Simulation summary

r2SCAN gives Sr3Ni6Sb4P2 (space group Immm) a number of 3p electrons per phosphorus atom in filled states of 3.9 and an occupied P 3p band centre relative to E_F of -4.75 eV.